Simulation summary

With r2SCAN+rVV10, from the optical spectrum, we obtain for CsRh$_{2}$Ge$_{2}$ (No. 139) (wavelength: 633, thickness: 10) a free-carrier plasma energy of 3.34 eV.

Calculations on Ba$_{4}$Mo$_{8}$N$_{17}$ (No. 149) (wavelength: 555, thickness: 200) with PBEsol, from the optical spectrum yield a free-carrier plasma energy of 1.29 eV.

Calculations on Pd$_{5}$InSb (No. 123) (wavelength: 633, thickness: 10) with PBE, from the optical spectrum yield a free-carrier plasma energy of 3.31 eV.

Calculations on NaLiSn (No. 194) with r2SCAN+rVV10, from the optical spectrum yield a free-carrier plasma energy of 5.99 eV.

With r2SCAN+rVV10, from the optical spectrum, we obtain for Hg$_{3}$PClF$_{5}$ (No. 8) a free-carrier plasma energy of 4.22 eV.

With r2SCAN+rVV10, from the optical spectrum, we obtain for CaCu$_{4}$P$_{2}$ (No. 166) a free-carrier plasma energy of 3.24 eV.

Calculations on NaMgSn (No. 194) with r2SCAN+rVV10, from the optical spectrum yield a free-carrier plasma energy of 5.03 eV.

Calculations on RaAc$_{2}$Te$_{3}$S$_{3}$ (No. 59) with r2SCAN+rVV10, from the optical spectrum yield a free-carrier plasma energy of 4.98 eV.

With r2SCAN, from the optical spectrum, we obtain for NaLiAu (No. 62) a free-carrier plasma energy of 3.91 eV.

With r2SCAN, from the optical spectrum, we obtain for Ta$_{2}$Se (No. 129) a free-carrier plasma energy of 2.71 eV.

Calculations on CaIn$_{7}$Sn (No. 156) with r2SCAN, from the optical spectrum yield a free-carrier plasma energy of 5.32 eV.

With r2SCAN, from the optical spectrum, we obtain for Sr$_{2}$Cd$_{2}$Zn (No. 71) a free-carrier plasma energy of 4.23 eV.